Computed values

Q: What does PBE give for Ag3Ba2IP2 (R-3m, #166)?
A: The volume of the unit cell (hexagonal axes, 24 atoms) is 697.0 Å³ and the volume per atom is 29.04 Å³.

Q: What does optB88-vdW give for TaMo2ReS8 (Imm2)?
A: The unit cell volume is 441.2 Å³ and the number of atoms in the cell is 24.